Simulation summary

We ran PBEsol+DMFT at 600 K with no U on the anions on K2NiF4-type Sr2CoO4 (double counting: following, bands: pbesol, kelvin: 600) and found that its magnetic ions' share of the states at the poorer edge of the gap by DMFT, taken as 0 if there is no gap or a wide band sets it is 0.00 %.